Simulation summary

r²SCAN predicts that TaFeNiAl (space group F-43m) has a number of 3p electrons per aluminum atom in filled states of 2.6 and a centroid of the occupied Al 3p PDOS (EF = 0) of -3.66 eV.
r²SCAN predicts that α-lutetium pyrosilicate has a number of 5d electrons per lutetium atom in filled states of 1.1, an occupied Lu 5d band center relative to the valence band maximum of -3.37 eV, a number of 4f electrons per lutetium atom in filled states of 14, an occupied Lu 4f band center relative to the valence band maximum of -2.05 eV, a number of 3p electrons per silicon atom in filled states of 0.9 and an occupied Si 3p band center relative to the valence band maximum of -4.50 eV.
r²SCAN predicts that Ba3ZnIn3 (space group C2/m) has a number of 5p electrons per barium atom in filled states of 6.0, a centroid of the occupied Ba 5p PDOS (EF = 0) of -14.17 eV, a number of 3d electrons per zinc atom in filled states of 10, a centroid of the occupied Zn 3d PDOS (EF = 0) of -7.24 eV, a number of 5s electrons per indium atom in filled states of 1.5 and a centroid of the occupied In 5s PDOS (EF = 0) of -5.04 eV.
r²SCAN+rVV10 gives SrCaMnTe3 (space group Cmcm) a number of 3d electrons per manganese atom in filled states of 5.4, an occupied Mn 3d band center relative to the valence band maximum of -2.85 eV, a number of 5s electrons per tellurium atom in filled states of 1.8, an occupied Te 5s band center relative to the valence band maximum of -10.25 eV, a number of 5p electrons per tellurium atom in filled states of 5.2 and an occupied Te 5p band center relative to the valence band maximum of -1.76 eV.
r²SCAN predicts that Ca5C4S (space group Cm) has a number of 2p electrons per carbon atom in filled states of 3.4, a number of 3p electrons per sulfur atom in filled states of 5.4 and a centroid of the occupied S 3p PDOS (EF = 0) of -3.97 eV.
r²SCAN gives VCrRhIr (space group Pmmm) a number of 5d electrons per iridium atom in filled states of 7.9 and a centroid of the occupied Ir 5d PDOS (EF = 0) of -3.52 eV.
r²SCAN gives Sr2Cu3AgSn4 (space group P-4m2) a number of 3d electrons per copper atom in filled states of 9.8, a centroid of the occupied Cu 3d PDOS (EF = 0) of -3.12 eV, a number of 4d electrons per silver atom in filled states of 9.8, a centroid of the occupied Ag 4d PDOS (EF = 0) of -5.27 eV, a number of 5s electrons per tin atom in filled states of 1.6 and a centroid of the occupied Sn 5s PDOS (EF = 0) of -7.34 eV.
r²SCAN+rVV10 predicts that K2TlUTe4 (space group P2/m) has a number of 3p electrons per potassium atom in filled states of 6.0, a centroid of the occupied K 3p PDOS (EF = 0) of -14.07 eV, a number of 6s electrons per thallium atom in filled states of 1.7, a centroid of the occupied Tl 6s PDOS (EF = 0) of -4.68 eV, a number of 6p electrons per thallium atom in filled states of 1.3 and a number of 6d electrons per uranium atom in filled states of 2.5.
r²SCAN+rVV10 predicts that C18H14N2O4 (space group P-1) has a number of 2p electrons per nitrogen atom in filled states of 3.6 and an occupied N 2p band center relative to the valence band maximum of -3.81 eV.
r²SCAN predicts that BaPt4Zn9 (space group I4/mcm) has a number of 5p electrons per barium atom in filled states of 6.0, a centroid of the occupied Ba 5p PDOS (EF = 0) of -13.27 eV, a number of 5d electrons per platinum atom in filled states of 9.4, a centroid of the occupied Pt 5d PDOS (EF = 0) of -3.31 eV, a number of 3d electrons per zinc atom in filled states of 10 and a centroid of the occupied Zn 3d PDOS (EF = 0) of -7.47 eV.
r²SCAN predicts that LaBi2O6 (space group P-31m) has a number of 5d electrons per lanthanum atom in filled states of 1.0, a centroid of the occupied La 5d PDOS (EF = 0) of -4.13 eV, a number of 4f electrons per lanthanum atom in filled states of 0.2, a centroid of the occupied La 4f PDOS (EF = 0) of -3.14 eV, a number of 6s electrons per bismuth atom in filled states of 1.2 and a centroid of the occupied Bi 6s PDOS (EF = 0) of -10.14 eV.
r²SCAN+rVV10 predicts that CaCuCrTe3 (space group P21/m) has a number of 3d electrons per copper atom in filled states of 9.8, an occupied Cu 3d band center relative to the valence band maximum of -2.88 eV, a number of 3d electrons per chromium atom in filled states of 4.8, an occupied Cr 3d band center relative to the valence band maximum of -2.81 eV, a number of 5s electrons per tellurium atom in filled states of 1.8 and an occupied Te 5s band center relative to the valence band maximum of -11.74 eV.